EAM (force field) predicts that cubic platinum (Fm-3m) has a cell volume (4 atoms) of 60.24 Å³.
SevenNet-0 (machine-learned potential) predicts that L21 AlRu2Ti has a cell volume of 227.6 Å³ and a number of formula units Z of 4.
WC predicts that tetragonal AgAu2Bi2In (P-4m2) has a volume of the conventional unit cell (6 atoms) of 151.6 Å³ and a volume per atom of 25.26 Å³.
hybrid DFT (HSE06) gives hexagonal Al3Co2Ti3 (P-62m) a cell volume V (Z = 1) of 114.7 Å³.
optB88-vdW gives Pt3SeS5 (R3) a cell volume V (hexagonal axes, Z = 3) of 533.3 Å³.
PET-MAD-S 1.6 (machine-learned potential) gives monoclinic As2Ba2CaCd2MgN2 (Cm) a volume of the unit cell of 440.2 Å³, a number of atoms in the cell of 20 and a volume per atom of 22.01 Å³.
DFT (PBEsol) predicts that orthorhombic MgSeTe3Zn3 (Pmm2) has a unit-cell volume of 220.8 Å³, a number of atoms in the cell of 8 and a volume per atom of 27.60 Å³.
PET-OMat-S (machine-learned potential) predicts that monoclinic CrN6Nb3Ti2 (Cm) has a cell volume V (Z = 2) of 245.9 Å³.
PET-MAD-S 1.6 (machine-learned potential) gives hexagonal molybdenum trioxide (P63) a volume of the unit cell of 97.89 Å³ and a number of formula units Z of 2.
PET-OMat-S (machine-learned potential) gives orthorhombic HfN4Nb3 (Pmm2) a volume of the unit cell (8 atoms) of 88.77 Å³.
DFT (PBEsol) gives tetragonal Ca3Sr4 (I4/mmm) a volume of the conventional unit cell (Z = 2) of 650.0 Å³.
rMS-RPBEl predicts that V2Nb3MoC4 (P3m1) has a volume of the conventional unit cell (Z = 1) of 122.3 Å³ and a volume per atom of 12.23 Å³.
DFT (r2SCAN) predicts that cubic F6K2LiLu (Fm-3m) has a volume of the conventional unit cell of 572.8 Å³ and a number of formula units Z of 4.
rev-vdW-DF2 predicts that orthorhombic lithium metasilicate (Cmc21) has a volume of the conventional unit cell of 239.1 Å³ and a number of formula units Z of 4.
PBE+D3 predicts that C15b Ni5Zr has a volume of the unit cell of 291.6 Å³ and a number of atoms in the cell of 24.
PET-MAD-S 1.6 (machine-learned potential) predicts that Cd4ZnSTeSe3 (C2) has a cell volume of 1119 Å³ and a number of atoms in the cell of 40.